Simulation summary

crystal & symmetry & theory & result \\
\hline
Sr12Co10O27 & P1 & r2SCAN+U & E_hull 12 meV atom⁻¹; ρ 5.28 g/cm³ \\
NH₄B₃O₅ & C2/c & r2SCAN & E_hull 0.0 meV atom⁻¹; cohesion energy 5.37 eV per atom; ρ 2.23 g/cm³ \\
K₆LiFe₂₄S₂₆Cl & Pmm2 & r2SCAN & E_hull 0.0 meV atom⁻¹; cohesion energy 4.20 eV per atom; ρ 3.55 g/cm³ \\
Ra₂GdCu₂CoO₇ & Pmmm & r2SCAN+U & E_hull 30 meV atom⁻¹; ρ 8.19 g/cm³; DFT+SOC formation energy -2.078 eV per atom \\